| Crystal | Space group | Case | Theory | Remark | Result |
|---|---|---|---|---|---|
| C13H10BrN3O | P-1 | - | r²SCAN+rVV10 | - | effective mass of conduction electrons along a direction inclined 7° to the reciprocal lattice vector a* 8.9 m₀; electron effective mass at 5° from the b axis 21 m₀ |
| dizirconium carbide | No. 164 | - | MACE-MPA-0 (machine-learned potential) | - | mean atomic volume 17.3 A^3/atom |
| K3CrW2O9 | P-3m1 | - | r²SCAN+U | - | net magnetic moment μ 0.00 μ_B/atom |
| MgZrTiO5 | No. 36 | - | mBEEF | - | heat of formation -3.42 eV atom⁻¹ |
| K3CuP2S7 | No. 14 | - | r²SCAN + SOC | - | SOC-induced valence-band spin splitting 0.00 meV; VB spin-splitting coefficient α 0.00 eV Å; conduction-band spin splitting 0.00 meV; conduction-band spin-splitting coefficient α 0.00 eV Å |
| Hf7WO16 | No. 1 | - | r2SCAN meta-GGA | - | theoretical density 10.59 g/cm³; formation energy ΔE_cp relative to the most competing phases 70 meV/atom; cohesive energy of the solid 7.60 eV atom⁻¹ |
| BaCa2Te3 | No. 164 | at 300 K | r²SCAN+rVV10 | - | lattice contribution to the thermal conductivity along a within one grain of size 100 nm 3.0 W/(m K); single-grain lattice thermal conductivity κ_l (b axis, 100 nm grain) 3.0 W/(m K); c-axis κ_ph within one 100 nm crystallite 2.9 W/(m K) |
| PbTmCuSe3 | Pnma | - | r2SCAN meta-GGA | - | average Bader volume per Pb atom 24.6 Å3; average Bader volume per Tm atom 14.9 Å3; average Bader volume per Cu atom 14.0 Å3; average Bader volume per Se atom 29.7 Å3 |
| NaGaSiS4 | Cmcm | - | r2SCAN meta-GGA | - | average Bader charge of Na 0.87 e; average Bader charge of Ga 1.35 e; average Bader charge of Si 2.71 e; average Bader charge of S -1.23 e |
| Ga7AlN6P2 | No. 8 | - | PBEsol+D3(BJ) | - | calculated HOMO-LUMO gap 0.000 eV |
| Zr3TiN4 | I4/mmm | spin-orbit: if heavy | r²SCAN with the coupling to phonons | - | Sommerfeld coefficient γ (r2SCAN, SOC-corrected where applicable) 14.90 mJ/(mol K²) |
| Tl2SbSe3 | No. 12 | - | r²SCAN+rVV10 | - | average Bader charge of Tl 0.60 e; average Bader charge of Sb 1.02 e; average Bader charge of Se -0.74 e |
| La4As2PTe | No. 10 | - | r²SCAN+rVV10 | - | bulk modulus K 71 GPa |
| CdZn6S7 | R3m | - | r²SCAN+rVV10 | - | calculated direct gap E_g,dir 2.117 eV |
| Cu2CdGeTe2S2 | No. 42 | electrons | r²SCAN + SOC | The undoped crystal's own electrons and holes change the coefficient by 10 μV/K or more up to 10¹⁹ per cm³ at 600 K and up to 10¹⁹ at 900 K, and the second set's often at heavier doping and lower temperature too. Those values hang on the gap, and on giving electrons and holes the same relaxation time. r2SCAN usually makes a gap too narrow. HSE06 gives these bands a gap of 0.72 eV | Seebeck coefficient at 300 K and a carrier concentration of 1e+18 cm⁻³ -327 μV K⁻¹; Seebeck coefficient at 300 K and a carrier concentration of 1e+19 cm⁻³ -162 μV K⁻¹; Seebeck coefficient at 300 K and a carrier concentration of 1e+20 cm⁻³ -53 μV K⁻¹ |
| ordered Mg0.25Zn0.75Se | No. 121 | Sb_Se | the study of a defect (r²SCAN, against HSE06's band edges) | - | ΔE_f of the defect at midgap under optimal growth conditions for its formation 1.38 eV |